Task: estimate the rev-vdW-DF2 result for orthorhombic Ti4Pt4Pb3Si [Pmm2].
Answer: theoretical energy band gap 0.63 eV

Task: estimate the HSE06 result for monoclinic CdHClF2 [P21/m].
Answer: theoretical energy band gap 4.07 eV

Task: estimate the r2SCAN result for triclinic Bi2Sb4O8Te [P-1].
Answer: theoretical energy band gap 1.70 eV

Q: What does r2SCAN+U give for rhombohedral ZnCr2SnO6 [R3]?
A: The theoretical energy band gap is 2.67 eV.

Q: What does r2SCAN+rVV10 give for monoclinic Tl3La2NpTe6 [C2/m]?
A: The theoretical energy band gap is 1.23 eV.

Q: What does HSE06 give for rhombohedral KTiS2 [R-3m]?
A: The theoretical energy band gap is 1.86 eV.

Q: What does r2SCAN give for orthorhombic LaNi5Zn7 [Imm2]?
A: The theoretical energy band gap is 0.00 eV.

Q: What does B3LYP give for zinc-blende BeS [F-43m]?
A: The theoretical energy band gap is 4.77 eV.
Measurements on it find a band gap of 5.5 eV.